Task: estimate the r2SCAN meta-GGA result for Eu₂ZnVO₂Se₂ (space group P3m1).
Answer: nearest neighbours (Zn–O) 1.89 Å, nearest neighbours (V–O) 1.91 Å, nearest neighbours (Eu–O) 2.37 Å, nearest neighbours (Zn–Se) 2.48 Å and nearest neighbours (V–Se) 2.57 Å

Q: What does r2SCAN+rVV10 give for NpS₂Cl₂ (space group C2/m)?
A: The electron mass within layers is 13 m_e, the electron density of states mass is 7.7 m_e, the effective density of conduction states at 300 K is 5.4e+20 per cm³, the distance to the next conduction band of its spin is 0.00 eV, the hole mass is 7.8 m_e and the hole mass within layers is 12 m_e.

Task: estimate the HSE06 hybrid DFT result for chlorine at the oxygen position next to an oxygen self-interstitial in sapphire (Al₂O₃) (remark: Cl_O–O_i(+5) can rearrange into a lower defect; Cl_O–O_i(+5) has rearranged away from the named sites; Cl_O–O_i(+5) may not be converged).
Answer: transition level above valence band (+5/+2) 0.05 eV and transition level below conduction band (+5/+2) 8.05 eV

Task: estimate the r2SCANh result for Ag₇Cd₄MnSi₄S₁₆ (space group P1).
Answer: largest atomic moment 4.07 μB and magnetisation 0.07 T

Q: What does SevenNet-l3i5 (machine-learned potential) give for CrRu₃Co₂ (space group Amm2)?
A: The bulk modulus is 242 GPa.

Task: estimate the HSE06 hybrid DFT result for KAlSb (space group C2/m).
Answer: energy of formation -0.39 eV/atom

Task: estimate the r2SCAN meta-GGA result for Hf₅Al₃ (space group P6₃/mcm) (remark: has imaginary modes).
Answer: most imaginary phonon frequency -47 cm-1 and highest phonon frequency 361 cm-1

Task: estimate the r2SCAN meta-GGA result for chrysoberyl (BeAl₂O₄).
Answer: energy of formation -3.23 eV/atom
As measured, it has a formation enthalpy of -2300.8 kJ/mol (chrysoberyl, 298 K).

Q: What does r2SCAN meta-GGA give for Ta (space group Im3̄m) (+1% (111) biaxial strain, out-of-plane dimension fixed)?
A: The computed band gap is 0.00 eV.
In experiments on unstrained Ta (Im-3m), the band gap is 0 eV (a metal, no gap).

Q: What does r2SCAN+rVV10 give for Na₃IBr₂ (space group Immm)?
A: The mean Bader charge (Na) is 0.87 e, the mean Bader charge (I) is -0.85 e and the mean Bader charge (Br) is -0.88 e.

Q: What does DFT (PBEsol) give for a (010) slab of Sc₆ZnSe₅ (space group C2/m) (film 11.4 angstroms in thickness)?
A: The work function is 3.11 eV.

Q: What does r2SCAN meta-GGA give for BaPdPtO6 (space group P312) (at 600 K)?
A: The lattice thermal conductivity (a) is 3.5 W/(m K), the lattice thermal conductivity (b) is 3.5 W/(m K) and the lattice thermal conductivity (c) is 1.5 W/(m K).